| compound | symmetry | method | mean spin splitting at the Fermi level in r2SCAN [meV] |
|---|---|---|---|
| rhombohedral TaSeS | R3m | r2SCAN with spin-orbit coupling | 206 |